derived from HSE06, and from the study of doping limits (r2SCAN, against HSE06's band edges) predicts that Lu2ZrO5 [Cmcm] has a doping-limit window width of 2.87 eV. derived from HSE06, and from the study of doping limits (r2SCAN+rVV10, against HSE06's band edges) gives Ag2HfTe3 [C2/m] a doping-limit window width of 0.49 eV. derived from HSE06, and from the study of doping limits (r2SCAN+rVV10, against HSE06's band edges) predicts that Li2Mg3BeIn2Te8 [P1] has a doping-limit window width of 0.71 eV. derived from HSE06, and from the study of doping limits (r2SCAN, against HSE06's band edges) gives Zn2AlO2N [Cmc2_1, no. 36] a doping-limit window width of 1.08 eV. derived from HSE06, and from the study of doping limits (r2SCAN, against HSE06's band edges) predicts that chalcopyrite silver aluminum selenide [I-42d, no. 122] has a doping-limit window width of 1.68 eV.